Simulation summary

| compound | symmetry | theory | volume [Å³ per atom] |
|---|---|---|---|
| AcPdI | No. 166 | r²SCAN+rVV10 | 34.9 |